Calculated properties

Cu2MgSiTe3S (Cm), N_Te defect, 4b lattice site, (x, y, z) = (0.13, 0.24, 0.74), growth limit where this defect forms most easily
functional: r²SCAN+rVV10 with HSE06 band edges
remark: further charges may be stable
midgap formation energy: 2.55 eV

titanium nickel aluminum antimonide (Ti2Ni2AlSb) (I-42d), holes
functional: r²SCAN+SOC
remark: The undoped crystal's own electrons and holes change the coefficient by 10 μV/K or more up to 10¹⁹ per cm³ at 600 K and up to 10²⁰ at 900 K, and the second set's often at heavier doping and lower temperature too. Those values, of which some even have their sign reversed, hang on the gap, and on giving electrons and holes the same relaxation time. HSE06 gives these bands a gap of 0.79 eV
peak τ-scaled power factor σS²/τ at room temperature: 30 ×10¹⁰ W/(m K² s)
peak τ-scaled power factor σS²/τ at 600 K: 40 ×10¹⁰ W/(m K² s)
peak τ-scaled power factor σS²/τ at 900 K: 40 ×10¹⁰ W/(m K² s)

intermetallic ZrPtPd2 (Cmcm)
functional: PBEsol
heat of formation: -0.9 eV atom⁻¹

silver zinc silicide (Ag2ZnSi2) (C2/m)
functional: r2SCAN
bulk modulus B0: 84 GPa

strontium tin sulfide (SrSnS3) (R-3c)
functional: r2SCAN
average electron effective mass: 0.72 m_0

NiAl (110) deposited on Ti-ended CaTiO3 (010)
functional: r²SCAN+rVV10
remark: this method failed a lab check: a work of adhesion's change between two substrates
interfacial work of separation: 1.22 J m-2
adhesion energy Wad (capped at twice the metal's surface energy): 1.22 J m-2
contact angle: 113 degrees

ScPd3 (111)/AlN (11-20) junction
functional: r²SCAN+rVV10
remark: this method failed a lab check: work of separation
interfacial work of separation: 2.23 J m-2

(10-1) La4PTe2S surface (P2/m), La termination above TeS and, on the other side, La termination above PTe
functional: r²SCAN+rVV10
mean surface excess energy per unit area: 0.73 J m-2
azimuthally averaged mean surface stress (tensile > 0): 1.1 N/m